Computed values

ZrCs2Sb2 [Ibam] | r²SCAN+rVV10 | 5p orbital population per Sb atom (occupied states) 4.2 | centroid of the occupied Sb 5p PDOS (E_VBM = 0) -1.56 eV
CoNbO4 [C2/m] | r²SCAN+U | incompressibility 193 GPa
Ba4PNI2 [P2/m] | r²SCAN+rVV10 | electron effective mass m_e* along the b direction 0.36 m_e | electron effective mass at 3° from [101] 0.40 m_e | electron effective mass at 4° from [10−1] 2.0 m_e
CoBiSeO6 [P-31c] | r²SCAN+U | energy above the ground-state hull 38 meV atom⁻¹ | crystal density 7.06 g cm⁻³ | formation energy with SOC -1.025 eV/atom